Calculated properties

Task: estimate the PET-MAD-S 1.6 (machine-learned potential) result for ScMgPd6 (P4/mmm, tetragonal).
Answer: unit cell volume 123.9 Å³, number of formula units Z 1 and volume per atom 15.48 Å³

Q: What does r²SCAN+D4 give for MoBr3 (Pmmn)?
A: The conventional cell volume is 472.2 Å³ and the number of formula units Z is 4.

Task: estimate the r2SCAN meta-GGA result for Ti2TaNbAl12 (Pmmm, orthorhombic).
Answer: conventional cell volume 250.4 Å³, number of formula units Z 1 and volume per atom 15.65 Å³

Q: What does r²SCAN+rVV10 give for BiSF (Pnma, orthorhombic)?
A: The unit cell volume is 223.9 Å³ and the number of formula units Z is 4.

Task: estimate the PET-MAD-S 1.6 (machine-learned potential) result for NbC2 (P6/mmm, hexagonal) (remark: doubtful: it relaxed to a cell whose proportions differ from the given one's by over 8%).
Answer: cell volume V (3 atoms) 25.84 Å³

Task: estimate the r2SCAN meta-GGA result for Y2Rh2Ga (Immm, orthorhombic).
Answer: volume of the conventional unit cell (10 atoms) 199.4 Å³

Q: What does HSE06 hybrid DFT give for ScInN2 (Pna21, orthorhombic)?
A: The unit cell volume is 237.6 Å³, the number of formula units Z is 4 and the volume per atom is 14.85 Å³.

Q: What does r2SCAN meta-GGA give for LaGe (P21/m, monoclinic)?
A: The unit cell volume is 108.4 Å³ and the number of atoms in the cell is 4.

Q: What does r2SCAN meta-GGA give for SrBe2As2 (Pnma, orthorhombic)?
A: The unit cell volume is 365.8 Å³ and the number of atoms in the cell is 20.

Task: estimate the r2SCAN meta-GGA result for ScCr2B6 (P6/mmm, hexagonal).
Answer: cell volume 152.6 Å³ and number of atoms in the cell 18

Q: What does r2SCAN meta-GGA give for Zr3CP (Cmcm, orthorhombic)?
A: The cell volume (Z = 4) is 333.4 Å³.

Q: What does revPBE give for Rb3Sb2Br9 (P-3m1, trigonal)?
A: The volume of the conventional unit cell (Z = 1) is 609.8 Å³ and the volume per atom is 43.56 Å³.